First-principles data

Compound	Symmetry	Method	Cell volume V [Å³]	Number of atoms in the cell
NbMoCSi	Pmn2₁, #31	AM05	103.3	8